Simulation summary

formula	space group	functional	formation energy per atom [eV per atom]
Ba1 In2 Pd2	I4/mmm	DFT-r2SCAN	-0.66